{"formula": "CeRhH", "sg": "Cmc21", "xc": "r²SCAN", "formation energy per atom [eV/atom]": -0.7}
{"formula": "ZrTiSn", "sg": "P31m", "case": "neutral Ti vacancy, 27-atom cell", "xc": "r²SCAN", "average outward relaxation of the first-neighbor shell around the defect [angstrom]": -0.238, "max. displacement of host atoms [angstrom]": 0.409}
{"formula": "(001)-oriented Ca4PNSe surface", "sg": "Cmcm", "case": "terminated by a half layer of Ca over Ca2PNSe, from the bulk band edges", "xc": "r²SCAN", "surface IP [eV]": 2.0}
{"formula": "CePdIn5", "sg": "P4/mmm", "xc": "r²SCAN", "V_zz(Pd) [×10²¹ V/m²]": -1.97, "Pd-site field-gradient asymmetry parameter": 0.00, "Pd NQCC (absolute value) [MHz]": 31.4, "Pd NQR frequency ν_NQR (highest line) [MHz]": 9.42}
{"formula": "cubic Li3Bi", "sg": "Fm-3m", "xc": "r²SCAN shifted to the HSE06 gap with spin–orbit coupling", "refractive index in the long-wavelength limit": 3.37, "clamped-ion dielectric permittivity ε(∞)": 11.3, "RI at 589 nm": 4.32, "E_onset (direct absorption, α = 1/μm) [eV]": 1.15, "calculated absorption onset energy minus bandgap [eV]": 0.91, "E_onset (direct absorption, α = 10/μm) [eV]": 2.07}
{"formula": "A-type lanthanum sesquioxide", "case": "complex formed by Ge replacing La and an O monovacancy (Ge_La–V_O)", "xc": "HSE", "total magnetization for charge state q = +3 [Bohr magnetons]": 0, "total magnetization for charge state q = +1 [Bohr magnetons]": 0, "total magnetization for charge state q = -1 [Bohr magnetons]": 0, "total magnetization for charge state q = -3 [Bohr magnetons]": 0}
{"formula": "Ca2BiCrO6", "sg": "P21/m", "xc": "r²SCAN+U", "energy above hull (E_hull) [meV/atom]": 117, "mass per unit volume [g cm⁻³]": 5.93, "formation enthalpy with spin-orbit coupling [eV/atom]": -2.276}
{"formula": "Gd2SCl4", "sg": "C2/c", "case": "neutral antisite Cl on the S sublattice (Cl_S), 28-atom cell", "xc": "r²SCAN", "total spin magnetic moment of the cell [Bohr magnetons]": 55, "maximum site-projected spin moment [Bohr magnetons]": 6.685}